Simulation summary

[r²SCAN+rVV10 with HSE06 band edges] tetragonal Sr2ZnN2(001) on a cubic CaS(100) substrate, lattice match 2: valence offset (film less substrate) = 0.467 eV, conduction offset (film less substrate) = -1.31 eV
[r²SCAN+rVV10] lanthanum platinum silicide (LaPt2Si2) (P4/nmm), (103) facet: work function = 3.97 eV
[r²SCAN] Gd2Si2O7 (gadolinium pyrosilicate) (P-1): formation energy = -3.44 eV per atom
[r²SCAN] Sr2SeS2 (C2/m): volume = 27.3 Å³ per atom
[r²SCAN] Sr2NpO2N2 (I4/mmm): quadrupole coupling size (O) = 0.785 MHz, highest NQR line (O) = 0.235 MHz, field gradient Vzz (N) = 0.54 ×10²¹ V/m², field gradient's asymmetry (N) = 0.76, quadrupole coupling size (N) = 0.267 MHz, highest NQR line (N) = 0.251 MHz
[WC] CuAsO4 (I-4): volume = 12.9 Å³ per atom
[r²SCAN+U+rVV10] iron titanium chloride (Fe2TiCl8) (C2/m): electron effective mass = 8.80 electron masses
[r²SCAN] intermetallic TiRhNi2 (P4/mmm): volume = 12.3 Å³ per atom
[r²SCAN] cesium rubidium titanium fluoride (CsRbTiF6) (P312): mean Bader basin volume (Cs) = 38.5 Å³, mean Bader basin volume (Rb) = 26.2 Å³, mean Bader basin volume (Ti) = 6.5 Å³, mean Bader basin volume (F) = 17.5 Å³
[PBEsol] thallium indium gallium carbide (Tl4In3GaC6) (Pm): density of states within about 0.4 eV of the Fermi level = 0.152 states/eV per atom
[r²SCAN+rVV10] cesium potassium thallium bromide (CsKTl2Br4) (P2/m): electrons per atom (filled shells, Cs 5p) = 6.0, band centre from the valence band top (filled shells, Cs 5p) = -7.12 eV, electrons per atom (filled shells, K 3p) = 6.0, band centre from the valence band top (filled shells, K 3p) = -12.68 eV, electrons per atom (filled shells, Tl 6s) = 2.0, band centre from the valence band top (filled shells, Tl 6s) = -3.55 eV
[PBEsol] scandium yttrium nitride (Sc4YN5) (I4/m): bulk modulus = 200 GPa
[r²SCAN] yttrium cobalt antimonide (YCo2Sb2) (P4/nmm): mean interband ε2 from 800 to 2500 nm = 23
[r²SCAN+SOC] intermetallic Ti3RhPt2 (P4/mmm), (101) facet, 10.9 Å film: density of states within about 0.2 eV of the Fermi level = 0.986 states/eV per atom
[PET-OMat-S (machine-learned potential)] intermetallic CaLa2Ru (R-3m): shear modulus (Hill average) = 9.71 GPa, Young's modulus (Hill average) = 25.27 GPa, elastic constant C11 = 47.07 GPa, elastic constant C12 = 15.59 GPa, elastic constant C13 = 11.22 GPa, elastic constant C33 = 27.80 GPa
[r²SCAN] Am6TeO12 (R-3): other spins edge below the valence band top = 3.00 eV, other spins edge above the conduction band bottom = 0.74 eV
[r²SCAN] bismuth oxide (Bi3O5) (C2/m): absorption of a small sphere in water (400 to 700 nm) = 3.1 μm²/μm³, absorption of a small sphere in water (700 to 1350 nm) = 8.4 μm²/μm³
[r²SCAN+rVV10] cesium rubidium lanthanum chloride (Cs2RbLaCl6) (C2/m): mean Bader charge (Cs) = 0.89 e, mean Bader charge (Rb) = 0.86 e, mean Bader charge (La) = 2.11 e, mean Bader charge (Cl) = -0.79 e
[PET-OMat-S (machine-learned potential)] GaSe2 (P1): volume = 27.4 Å³ per atom
[derived from HSE06, and from the study of self-trapping (r²SCAN, with the carrier's self-interaction removed), with any spin-orbit correction] BaTaSbO6 (P312): theoretical band gap, with any spin-orbit shift, less the depth of the self-trapped electron's level = 3.08 eV
[HSE06+SOC] AgIn2AsTe2 (I-4m2), holes: highest power factor over relaxation time (with a coefficient of at least 100 microvolt per K, 300 K) = 5.1 ×10¹⁰ W/(m K² s), highest power factor over relaxation time (with a coefficient of at least 100 microvolt per K, 600 K) = 19 ×10¹⁰ W/(m K² s)
[r²SCAN] Si5O(PO4)6 (silicon oxide phosphate) (R-3), V_O× center, site 18f at 0.06 0.21 0.96, O-rich: formation energy = 4.89 eV
[r²SCAN] Fe2Co3Si (P-3m1): volume = 11.1 Å³ per atom
[r²SCAN] intermetallic Sr2NiRuIn4 (Amm2): absorption of a small sphere in water (400 to 700 nm) = 22 μm²/μm³, absorption of a small sphere in water (700 to 1350 nm) = 6.2 μm²/μm³